At the r2SCAN level, Ti₂MnFe (Fm-3m) shows a volume of the unit cell of 225.3 Å³ and a number of formula units Z of 4. According to MACE-MPA-0 (machine-learned potential), aluminum orthotantalate (Cmmm) has a unit cell volume of 127.4 Å³ and a number of formula units Z of 2.